Task: estimate the CHGNet 0.3.0 (machine-learned potential) result for rhombohedral gallium cobalt fluoride (GaCoF$_6$) (R$\bar{3}$).
Answer: C$_{44}$ 26.62 GPa, Poisson's ratio (Hill) 0.284, isotropic aggregate V$_P$ 3.903 km/s, speed of sound (shear waves, polycrystal) 2.143 km/s and θ$_D$ from the mean sound velocity 307.0 K

Q: What does r2SCAN give for Ti3AgN (Pm-3m)?
A: The formation enthalpy is -0.87 eV per atom.